Calculated properties

Cd3In2S6 (R3, rhombohedral) by r2SCAN+rVV10 → conventional cell volume (hexagonal axes, 33 atoms) 847.4 Å³
Ti2Ta2Zn (Fmmm, orthorhombic) by MACE-MPA-0 (machine-learned potential) → conventional cell volume (Z = 4) 342.9 Å³
wurtzite mercury selenide by PBE+D3(BJ) → conventional cell volume 118.4 Å³, number of formula units Z 2
LuZr3In2 (P-3m1, trigonal) by PET-OMat-S (machine-learned potential) → conventional cell volume (6 atoms) 140.0 Å³
Pt5AlSn (P4/mmm, tetragonal) by r2SCAN+SOC → conventional cell volume (Z = 1) 116.7 Å³, volume per atom 16.68 Å³
CaMnAl2O6 (C2/c) by r2SCAN+U → conventional cell volume (Z = 4) 438.0 Å³
MgZn2O3 (Pmn21, orthorhombic) by PET-MAD-S 1.6 (machine-learned potential) → conventional cell volume (12 atoms) 141.6 Å³
CrWN2 (Pmm2, orthorhombic) by r²SCAN → conventional cell volume (4 atoms) 36.70 Å³
Ba2FeMoO6 (P4/mmm) by PBEsol → conventional cell volume (10 atoms) 129.1 Å³, volume per atom 12.91 Å³
VPd2Au (P4/mmm, tetragonal) by PBEsol → conventional cell volume (4 atoms) 58.78 Å³
RbBa2V3O10 (P4/mmm) by PBE+U → conventional cell volume (16 atoms) 227.2 Å³
HfNb2Se6 (P-31m, trigonal) by rVV10 → conventional cell volume 212.1 Å³, number of formula units Z 1, volume per atom 23.57 Å³
Zr11Co4Al9 (Cmmm, orthorhombic) by r²SCAN → conventional cell volume (Z = 2) 864.5 Å³, volume per atom 18.01 Å³
Mn3Co4Ga (Im-3m, cubic) by r²SCAN → conventional cell volume (16 atoms) 183.0 Å³, volume per atom 11.44 Å³
ordered InP0.5Sb0.5 (R3m, rhombohedral) by PBEsol → conventional cell volume (hexagonal axes) 358.3 Å³, number of atoms in the cell 12
LiSe (P63/mmc, hexagonal) by r²SCAN → conventional cell volume 154.5 Å³, number of atoms in the cell 8, volume per atom 19.31 Å³